[DFT-r2SCAN] Zr6FeSn2 (space group P-62m): unit cell volume (Z = 1) = 194.2 Å³
[DFT-r2SCAN] Ti3Ni8In5 (space group Pm-3m): volume of the conventional unit cell = 228.5 Å³, number of formula units Z = 1
[DFT (LDA)] InGaAsP (space group Pmm2): unit cell volume = 93.93 Å³, number of formula units Z = 1, volume per atom = 23.48 Å³
[r²SCAN+rVV10] Br₅CuRb₂ (space group I4mm, #107): unit-cell volume (Z = 2) = 521.3 Å³, volume per atom = 32.58 Å³